Simulation summary

Formula; Symmetry; Functional; d_avg (Se site to first-shell neighbours) [Å]
tantalum niobium selenide (TaNbSe5); Pm; r2SCAN; 2.545